| Formula | Space group | System | Method | Result |
|---|---|---|---|---|
| HgZnMgO$_3$ | No. 10 | uniaxial [001] strain of -2% | PBEsol | minimum optical phonon frequency ω$_{min}$ at the Γ point (imaginary modes negative) 63.93 cm-1 |
| Pt3Au2 | R-3m | +1.5% shear strain between [11-20] and [0001] | r2SCAN | minimum optical phonon frequency ω$_{min}$ at the Γ point (imaginary modes negative) 28.59 cm-1 |
| B$_5$P$_3$AsSb | No. 160 | - | GFN1-xTB (tight binding) | minimum optical phonon frequency ω$_{min}$ at the Γ point (imaginary modes negative) 76.63 cm-1 |
| Cu$_2$SiS$_2$Te | No. 44 | at 16 gigapascals | PBEsol | minimum optical phonon frequency ω$_{min}$ at the Γ point (imaginary modes negative) 35.30 cm-1 |
| TlYSeTe | No. 187 | - | PBEsol | minimum optical phonon frequency ω$_{min}$ at the Γ point (imaginary modes negative) 35.88 cm-1 |
| Ag$_2$LiSi | No. 225 | at the lattice parameters of LiCu$_2$Si | PBEsol | minimum optical phonon frequency ω$_{min}$ at the Γ point (imaginary modes negative) 187.8 cm-1; EPC constant λ 0.181; electron mean free path (EMFP) at 300 K 31.58 nm |
| ZnFr$_4$P$_2$ | No. 166 | - | r2SCAN | minimum optical phonon frequency ω$_{min}$ at the Γ point (imaginary modes negative) 27.48 cm-1 |
| Sn$_3$Ag$_2$Ca | No. 191 | at the lattice parameters of BaAg$_2$Sn$_3$ | BLYP | minimum optical phonon frequency ω$_{min}$ at the Γ point (imaginary modes negative) -43.87 cm-1 |
| ZrPd3 | Pm-3m | - | optB86b-vdW | minimum optical phonon frequency ω$_{min}$ at the Γ point (imaginary modes negative) 138.9 cm-1 |
| CaCu5-type Pt$_5$Sr | - | - | PET-OMat-S (machine-learned potential) | minimum optical phonon frequency ω$_{min}$ at the Γ point (imaginary modes negative) 64.44 cm-1 |
| Ga$_2$LiRbS$_4$ | No. 82 | - | r2SCAN | minimum optical phonon frequency ω$_{min}$ at the Γ point (imaginary modes negative) 63.69 cm-1; average electronic part of the relative permittivity 4.461; direction-averaged n(0) 2.112; Δn (n$_e$ − n$_o$) -0.061 |
| CdHgS2 | R3m | - | PET-OMAD-S (machine-learned potential) | minimum optical phonon frequency ω$_{min}$ at the Γ point (imaginary modes negative) 20.54 cm-1 |
| AlSiS$_3$ | No. 162 | - | LDA | minimum optical phonon frequency ω$_{min}$ at the Γ point (imaginary modes negative) 141.4 cm-1 |
| AlInTiSc | No. 139 | - | PBEsol | minimum optical phonon frequency ω$_{min}$ at the Γ point (imaginary modes negative) 110.8 cm-1 |
| BiSbOS$_2$ | No. 129 | under biaxial strain of -3% in the (001) plane | r2SCAN+D3(BJ) | minimum optical phonon frequency ω$_{min}$ at the Γ point (imaginary modes negative) -124.5 cm-1 |
| PtPdNi4 | F-43m | - | HISS | minimum optical phonon frequency ω$_{min}$ at the Γ point (imaginary modes negative) 43.42 cm-1 |